Simulation summary

Cd2InNaS4 [Amm2] by DFT-LDA (remark: doubtful: it includes the strain energy of another functional's geometry) → energy relative to the I-42m order 75.60 meV/atom